When Y6Zn23P (Fm-3m) is calculated with r2SCAN, the reflectivity at 450 nm is 54 %, the reflectivity at 550 nm is 58 %, the reflectivity at 633 nm is 59 % and the reflectivity at 650 nm is 58 %.
When Ti2NiIr (Fm-3m) is calculated with r2SCAN, the σ_abs/V for a small spherical nanoparticle in water at λ = 400–700 nm is 9.4 μm²/μm³ and the σ_abs/V for a small spherical nanoparticle in water at λ = 700–1350 nm is 7.8 μm²/μm³.
When n-type conduction in tetragonal AlBiPd2Zr2 (I-42d, tetragonal) is calculated with HSE06 with spin–orbit coupling, the highest power factor normalised by the relaxation time at 300 K is 11 ×10¹⁰ W/(m K² s), the highest power factor normalised by the relaxation time at 600 K is 29 ×10¹⁰ W/(m K² s) and the highest power factor normalised by the relaxation time at 900 K is 50 ×10¹⁰ W/(m K² s).
When Al_Be in tetragonal BeCdTe2 (I-42d, tetragonal) (growth conditions most conducive to defect formation) is calculated with r2SCAN+rVV10 with HSE06 band edges, the E_f(q = +1, EF = E_VBM) is -0.94 eV and the E_f(q = -1, EF = E_VBM) is 3.56 eV.
When hexagonal Cu4Si2Zr3 (P-62m, hexagonal) is calculated with r2SCAN, the mean atoms-in-molecules (AIM) charge on Zr is 1.52 e, the mean atoms-in-molecules (AIM) charge on Cu is -0.52 e and the mean atoms-in-molecules (AIM) charge on Si is -1.23 e.
We ran r2SCAN+rVV10 on triclinic Br6Se4Th (P-1, triclinic) and found that its volume is 32.9 Å³/atom.
When tetragonal Al2Te5 (I4/m, tetragonal) is calculated with HSE06, the computed band gap is 1.79 eV.
We ran HSE06 on MnRu4Ga3 (R-3m) (remark: not the ground state) and found that its E_f is -0.38 eV/atom.